DFT results

Ba1 Pd1 Sb2 (Cmcm) | HSE | cell volume (16 atoms) 449.2 Å³
Ce2Mg3Al7C8 (P3m1) | r²SCAN | conventional cell volume (Z = 1) 253.6 Å³
Ba1 O3 (P-42_1m) | r²SCAN | unit cell volume (8 atoms) 116.6 Å³
V1 Zn3 (Pm-3m) | GGA-PBEsol | cell volume V (Z = 1) 53.39 Å³
Ac1 La1 Na2 Se4 (P2/m) | GGA-PBEsol | cell volume (8 atoms) 229.3 Å³
Hf1 O8 Zr3 (P-4m2) | GGA-PBE | volume of the unit cell (12 atoms) 138.1 Å³
YRu (Pm-3m) | r2SCAN+D3(BJ)-ATM | conventional cell volume 38.61 Å³ | number of atoms in the cell 2 | volume per atom 19.30 Å³
MoCoSi (Pnma) | r²SCAN | unit cell volume (Z = 4) 149.4 Å³